DFT-r2SCAN predicts that monoclinic ClKO₃ (No. 11) has a band gap pressure coefficient of -49.5 meV/GPa, a theoretical derivative of the band gap with respect to ln V of 0.89 eV, a theoretical a_V (lowest direct gap) of 0.88 eV and a bulk modulus (K) of 18.0 GPa. DFT-HSE06 gives the silver interstitial in Sc₄₀O₆₀ glass (at.%) (remark: this method missed its lab check; a learned potential made the glass) a SD of vertical charge transition level from E_VBM across defect sites (q: +3 → +2) of 0.20 eV, a SD of vertical charge transition level from E_VBM across defect sites (q: +2 → +1) of 0.33 eV, a SD of vertical charge transition level from E_VBM across defect sites (q: +1 → +2) of 0.32 eV, a SD of vertical charge transition level from E_VBM across defect sites (q: 0 → +1) of 0.59 eV, a SD of vertical charge transition level from E_VBM across defect sites (q: 0 → -1) of 0.47 eV and a SD of vertical charge transition level from E_VBM across defect sites (q: -1 → 0) of 0.37 eV. DFT-r2SCAN predicts that tetragonal AuHf₄Pd (No. 123) has a calculated density of 14.23 g cm⁻³, a cohesive energy E_c of 5.98 eV/atom and an electronic density of states at the Fermi level N(E_F) of 0.626 per eV per atom. r2SCAN+U gives CaVAs2O7 (P21/c) an E_form of -2.11 eV/atom. r2SCAN shifted to the HSE06 gap gives LuGaO3 (P63/mmc) a refractive index for 589 nm light polarised normal to the c axis of 1.97 and a refractive index along the c axis at 589 nm of 1.94. DFT-PBEsol predicts that rhombohedral Au₂BaSn (No. 166) has a lowest optical-branch frequency at the BZ center (negative for an imaginary mode) of 56.30 cm^-1. r2SCAN+U+rVV10 predicts that monoclinic Na₂Mn₂(C₂O₄)(SO₃)₂·2H₂O (No. 15) has an electron occupation of the 3p subshell per sulfur atom of 2.1, a centre of gravity of the occupied S 3p states with respect to the top of the valence band of -5.76 eV, an electron occupation of the 2p subshell per oxygen atom of 4.9 and a centre of gravity of the occupied O 2p states with respect to the top of the valence band of -4.46 eV. r2SCAN+rVV10 and r2SCAN predicts that YInTe3 (Ama2) has a wavenumber ν̃ of the most intense IR line of 137 cm^-1, an integrated intensity of the strongest infrared absorption band of 283 km/mol, an infrared intensity sum of 986 km/mol and an ω_LO,max of 201 cm^-1. r2SCAN+rVV10 gives zinc-blende GaSb (No. 216) a largest principal value of the r2SCAN BTE lattice thermal conductivity tensor at room temperature of 37.93 W/m·K. DFT-r2SCAN predicts that monoclinic C₃Mn₂V₄Zn₃ (No. 15) has a DOS(E_F) of 0.52 per eV per atom. DFT-r2SCAN predicts that CaTiGe2O7 (C2) (remark: has imaginary modes) has a maximum imaginary frequency in the phonon spectrum (given as negative) of -24 cm^-1, a maximum phonon frequency of 916 cm^-1 and a highest LO phonon frequency at Γ of 906 cm^-1. r2SCAN+rVV10 gives O'-form O₅P₂ (at 300 kelvin) a lattice thermal conductivity of 7.9 W/m·K, an isotopically pure lattice thermal conductivity of 8.0 W/m·K, a lattice thermal conductivity of a polycrystal with 100 nm grains of 6.1 W/m·K, a lattice contribution to the thermal diffusivity of 3.6 mm²/s, a constant-volume heat capacity of 2.18 MJ/(m³ K) and a heat-capacity-weighted relative anharmonic linewidth (% of phonon frequency) of 1.2. HSE06 + SOC predicts that electrons in the conduction band of triclinic In₄O₁₂Sn₃ (No. 1) has a maximum power factor per unit relaxation time (PF/τ) at room temperature of 1.9 ×10¹⁰ W/(m K² s), a maximum power factor per unit relaxation time (PF/τ) at 600 K of 5.3 ×10¹⁰ W/(m K² s) and a maximum power factor per unit relaxation time (PF/τ) at 900 K of 9.5 ×10¹⁰ W/(m K² s). PET-OMAD-S (machine-learned potential) gives tetragonal Au₈Pt (No. 139) a bulk modulus B_0 of 175 GPa. DFT-HSE06 gives tetragonal B₄CsH₁₆Y (No. 88) an electronic part of the relative permittivity (ε_el) of 2.34, a refractive index of 1.53, a birefringence Δn of 0.007, a sub-bandgap reflectance of 0.044 and an electronic polarisability of 19.7 Å³ per formula unit. r2SCAN+U predicts that tetragonal MoO₂ has a phonon band center of 371 cm^-1, a Debye temperature Θ_D based on the mean phonon frequency ⟨ω⟩ of 711 K, a largest phonon band gap of 0 cm^-1, a zero-point energy (ZPE) of 68.9 meV/atom and a specific isochoric heat capacity c_v at T = 298 K of 0.443 kJ/(kg K). DFT-r2SCAN predicts that cubic Ga₇Hf (No. 225) has a theoretical band gap with SOC of 0.00 eV. DFT-r2SCAN predicts that tetragonal S₃Sr (No. 113) (at 300 kelvin) has a median heat-carrier MFP of 14 nm, a median speed of heat-carrying phonons of 2.6 km/s and a median relaxation time of heat-carrying phonons of 4.6 ps. TASK gives S substituting for O (site 2 of 4) in VP2O7 (P1) (1 in 28) a net spin magnetisation per cell of 4 Bohr magnetons and a maximum atom-resolved spin moment of 1.164 Bohr magnetons. r2SCAN shifted to the HSE06 gap predicts that orthorhombic Ca₄Sn₄Sr₃ (No. 71) has a refractive index along the a axis at 589 nm of 3.67, a b-axis refractive index at 589 nm of 5.07 and a refractive index along the c axis at 589 nm of 4.51. PBEsol+SOC predicts that cubic Ir₂Si (No. 225) has an electronic density of states near the Fermi level (within about 0.2 eV) of 0.805 states/eV per atom. DFT-r2SCAN gives tetragonal Ba₃Cu₂O₅S₂Sc₂ (No. 139) a vibrational free energy at 50 K of 43 meV/atom, a vibrational free energy at 100 K of 39 meV/atom, a vibrational free energy at 200 K of 23 meV/atom, a vibrational free energy at 298 K of -3 meV/atom, a vibrational free energy at 600 K of -124 meV/atom and a vibrational free energy at 1000 K of -342 meV/atom. DFT-r2SCAN gives Li2IrIn (F-43m) a theoretical band gap with SOC of 0.00 eV. DFT-HSE06 predicts that RbLiTeI6 (P312) has a theoretical band gap of 2.53 eV.